Simulation summary

Mn3O2F4 (P42/mnm, No. 136) by DFT-r2SCAN → net magnetic moment 0.00 μB per formula unit
FeCoB2 (iron cobalt boride) (P21/m, No. 11) by DFT (LDA) (remark: other calculations of this phase find no net moment) → net magnetic moment 0.95 μB per formula unit
Sc2Pb (P4/nmm) by DFT-r2SCAN (remark: the magnetic order is undecided) → net magnetic moment 0.1 μB per formula unit
CrVMoN3 (chromium vanadium molybdenum nitride) (P3m1, No. 156) by DFT (LDA) (remark: another spin order may be lower) → net magnetic moment 1.28 μB per formula unit
RhAsTe (Pca21, No. 29) by r²SCAN+rVV10 → net magnetic moment 0.00 μB per formula unit
YRh3 (P63/mmc) by r²SCAN+rVV10 → net magnetic moment 0.00 μB per formula unit
intermetallic HfCo2In (Fm-3m, No. 225) by PBEsol+SOC (remark: other calculations of this phase find no net moment) → net magnetic moment 1.03 μB per formula unit
Pr3Pd6Ga2 (Im-3m) by DFT-r2SCAN (remark: 4f moments left out) → net magnetic moment 0.00 μB per formula unit